{"compound": "CaPd2SiAs", "space_group": "Fmm2", "method": "PBEsol", "volume of the unit cell (Z = 4) [Å³]": 351.8}
{"compound": "Ba3HfZr2O9", "space_group": "P-3m1", "method": "vdW-DF3-opt2", "cell volume [Å³]": 221.8, "number of atoms in the cell": 15}
{"compound": "LiZn2AlO4", "space_group": "I-42m", "method": "PET-MAD-S 1.6 (machine-learned potential)", "volume of the conventional unit cell (16 atoms) [Å³]": 174.6, "volume per atom [Å³]": 10.91}
{"compound": "PtRuF6", "space_group": "P312", "method": "PBEsol", "volume of the conventional unit cell (8 atoms) [Å³]": 95.76}
{"compound": "Sn5SeTe4", "space_group": "R-3m", "method": "PBEsol", "volume of the unit cell (hexagonal axes) [Å³]": 901.9, "number of formula units Z": 3, "volume per atom [Å³]": 30.06}
{"compound": "Zr6FeZn2", "space_group": "P-62m", "method": "r2SCAN", "volume of the unit cell [Å³]": 177.8, "number of formula units Z": 1}
{"compound": "Sr23NiNb4O32", "space_group": "P1", "method": "r2SCAN", "cell volume V [Å³]": 1032, "number of formula units Z": 1}
{"compound": "Mn2N", "space_group": "P42/mnm", "method": "r2SCAN", "conventional cell volume [Å³]": 68.28, "number of formula units Z": 2}
{"compound": "AgIr4S8", "space_group": "C2/m", "method": "r2SCAN", "cell volume [Å³]": 456.8, "number of atoms in the cell": 26}
{"compound": "Sn2Cd3Se2Te3", "space_group": "R-3m", "method": "r2SCAN", "volume of the conventional unit cell (hexagonal axes, Z = 3) [Å³]": 827.3}
{"compound": "SrAl2ZrO6", "space_group": "R32", "method": "r²SCAN+rVV10", "unit cell volume (hexagonal axes, Z = 3) [Å³]": 304.1}
{"compound": "CoPdTiO6", "space_group": "P312", "method": "r²SCAN+U", "volume of the conventional unit cell [Å³]": 88.02, "number of formula units Z": 1}